Ba2 Nb1 O6 Rh1 (Fm-3m, no. 225) by HSE06 hybrid DFT -> formation energy from the elements -2.53 eV atom⁻¹
Ni1 O6 Pb2 W1 (C2/m, no. 12) by r2SCAN meta-GGA -> formation energy from the elements -1.73 eV atom⁻¹
C1 Ti3 (Immm, no. 71) by SevenNet-0 (machine-learned potential) -> formation energy from the elements -0.55 eV atom⁻¹
Ni1 O3 Pt1 (R-3, no. 148) by r2SCAN meta-GGA -> formation energy from the elements -0.84 eV atom⁻¹